DFT (r2SCAN) predicts that TaW3 (Cmmm) has an elastic constant (C44) of 147 GPa, an elastic constant (C55) of 132 GPa and an elastic constant (C66) of 107 GPa.
DFT (r2SCAN) predicts that Ni2TiAl (Fm-3m) has an absorption of a small sphere in water (400 to 700 nm) of 10 μm²/μm³ and an absorption of a small sphere in water (700 to 1350 nm) of 7.9 μm²/μm³.
DFT (r2SCAN) gives Na2Mg2FeH8 (Pbam) a bulk over shear modulus of 1.31, a longitudinal sound speed of 6.62 km/s, a transverse sound speed of 4.07 km/s, a mean sound speed of 4.49 km/s, a Debye temperature of 626 K and a minimum lattice thermal conductivity of 1.8 W/(m K).
r²SCAN+rVV10 gives Ag (111) in contact with Sr-terminated orthorhombic perovskite-structured SrSnO3 (010) (remark: this method failed a lab check: a work of adhesion's change between two substrates) a work of separation of 0.700 J/m², a work of adhesion (at most twice the metal's surface energy) of 0.705 J/m² and a contact angle of 116 degrees.
r²SCAN+rVV10 gives Co2OBr2 (Fddd) a volume of 17.3 Å³ per atom.
DFT (r2SCAN) predicts that Ca3Ni4P4 (Immm) has a resistivity times mean free path along worst axis of 20.6 ×10⁻¹⁶ Ω m².
DFT (r2SCAN) gives cubic Laves phase CePt2 a volume of 19.5 Å³ per atom.
DFT (r2SCAN) predicts that Y4IrAg3 (P4/mmm) has a lattice constant a of 3.536 Å, a lattice constant c of 14.59 Å, a density of 7.936 g/cm³, a mean distance to the nearest neighbour of 3.063 Å and a shortest distance between two atoms of 2.980 Å.